1. orthorhombic V3SnN (space group Cmcm): r2SCAN meta-GGA field gradient Vzz (Sn) 19.0 ×10²¹ V/m², field gradient's asymmetry (Sn) 0.22, field gradient Vzz (N) -0.62 ×10²¹ V/m², field gradient's asymmetry (N) 0.18, quadrupole coupling size (N) 0.304 MHz, highest NQR line (N) 0.242 MHz
2. Mg3CrN4 (space group Pmn21): r2SCAN meta-GGA field gradient Vzz (Cr) 1.16 ×10²¹ V/m², field gradient's asymmetry (Cr) 0.53, quadrupole coupling size (Cr) 4.19 MHz, highest NQR line (Cr) 2.19 MHz
3. ZrRuIrSn (space group I-4m2): r2SCAN meta-GGA field gradient Vzz (Sn) 3.19 ×10²¹ V/m², field gradient's asymmetry (Sn) 0.00
4. tetragonal Hf2NiAu3 (space group P4mm): r2SCAN meta-GGA field gradient Vzz (Ni) -1.07 ×10²¹ V/m², field gradient's asymmetry (Ni) 0.00, quadrupole coupling size (Ni) 4.20 MHz, highest NQR line (Ni) 2.10 MHz
5. orthorhombic Pt3Cu3Ga2 (space group Pmmm): r2SCAN meta-GGA field gradient Vzz (Ga) 2.49 ×10²¹ V/m², field gradient's asymmetry (Ga) 0.23, quadrupole coupling size (Ga) 10.3 MHz, highest NQR line (Ga) 5.20 MHz
6. trigonal RbAgZrCl6 (space group P-31c): r²SCAN+rVV10 field gradient Vzz (Rb) -0.73 ×10²¹ V/m², field gradient's asymmetry (Rb) 0.00, quadrupole coupling size (Rb) 2.36 MHz, highest NQR line (Rb) 1.18 MHz, field gradient Vzz (Ag) 1.29 ×10²¹ V/m², field gradient's asymmetry (Ag) 0.00
7. monoclinic C16H14N3O4Re (space group P21): r²SCAN+rVV10 field gradient Vzz (Re) -9.13 ×10²¹ V/m², field gradient's asymmetry (Re) 0.58, quadrupole coupling size (Re) 428 MHz, highest NQR line (Re) 121 MHz
8. orthorhombic Cs2PdI3Br (space group Amm2): r²SCAN+rVV10 field gradient Vzz (Cs) 3.39 ×10²¹ V/m², field gradient's asymmetry (Cs) 0.96, quadrupole coupling size (Cs) 0.281 MHz, highest NQR line (Cs) 0.054 MHz, field gradient Vzz (Br) 33.2 ×10²¹ V/m², field gradient's asymmetry (Br) 0.25